Computed values

r²SCAN gives SrPd2Sn (R-3m) an unscreened Drude plasma frequency ħω_p of 6.16 eV, a minimum unscreened plasma energy over polarizations of 2.91 eV, an energy of the lowest-lying plasmon of 10.15 eV, a plasmonic quality factor −ε1/ε2 at 633 nm of 0.62, a solar absorptivity of the opaque material of 38 % and a light transmittance τv of a 10 nm layer of 54 %. r²SCAN gives Ti6TaIr5 (Immm) an unscreened Drude plasma frequency ħω_p of 4.02 eV, a minimum unscreened plasma energy over polarizations of 3.10 eV, an energy of the lowest-lying plasmon of 12.60 eV, a plasmonic quality factor −ε1/ε2 at 633 nm of 0.02, a solar absorptivity of the opaque material of 38 % and a light transmittance τv of a 10 nm layer of 15 %. r²SCAN predicts that La2Ni3IrGa4 (P-4m2) has an unscreened Drude plasma frequency ħω_p of 3.96 eV, a minimum unscreened plasma energy over polarizations of 2.73 eV, an energy of the lowest-lying plasmon of 13.56 eV, a plasmonic quality factor −ε1/ε2 at 633 nm of 0.14, a solar absorptivity of the opaque material of 38 % and a light transmittance τv of a 10 nm layer of 25 %. r²SCAN predicts that Sr2Al7Sn (P-4m2) has an unscreened Drude plasma frequency ħω_p of 4.84 eV, a minimum unscreened plasma energy over polarizations of 1.96 eV, an energy of the lowest-lying plasmon of 12.69 eV, a solar absorptivity of the opaque material of 37 %, a light transmittance τv of a 10 nm layer of 13 % and a width of the hyperbolic frequency range of 0.20 eV. r²SCAN predicts that Pt2MnAl (P4/mmm) has an unscreened Drude plasma frequency ħω_p of 3.76 eV, a minimum unscreened plasma energy over polarizations of 3.51 eV, an energy of the lowest-lying plasmon of 16.84 eV, a plasmonic quality factor −ε1/ε2 at 633 nm of 0.05, a solar absorptivity of the opaque material of 41 % and a light transmittance τv of a 10 nm layer of 22 %. r²SCAN predicts that Sc6PtAs2 (P-62m) has an unscreened Drude plasma frequency ħω_p of 2.17 eV, a minimum unscreened plasma energy over polarizations of 1.42 eV, an energy of the lowest-lying plasmon of 15.00 eV, a plasmonic quality factor −ε1/ε2 at 633 nm of 0.17, a solar absorptivity of the opaque material of 51 % and a light transmittance τv of a 10 nm layer of 41 %. r²SCAN gives Ca2LaAu6 (P6/mmm) an unscreened Drude plasma frequency ħω_p of 4.53 eV, a minimum unscreened plasma energy over polarizations of 3.96 eV, an energy of the lowest-lying plasmon of 8.33 eV, a plasmonic quality factor −ε1/ε2 at 633 nm of 0.41, a solar absorptivity of the opaque material of 41 % and a light transmittance τv of a 10 nm layer of 44 %. r²SCAN gives Y2RhGe2 (C2/m) an unscreened Drude plasma frequency ħω_p of 2.79 eV, a minimum unscreened plasma energy over polarizations of 2.22 eV, an energy of the lowest-lying plasmon of 15.46 eV, a solar absorptivity of the opaque material of 51 %, a light transmittance τv of a 10 nm layer of 32 % and a width of the hyperbolic frequency range of 0.00 eV.